Computed values

| Compound | Symmetry | Theory | Lowest optical-branch frequency at the BZ center (negative for an imaginary mode) [cm⁻¹] |
|---|---|---|---|
| YCuAu2 | P4/mmm, tetragonal | PET-OMAD-S (machine-learned potential) | 25.86 |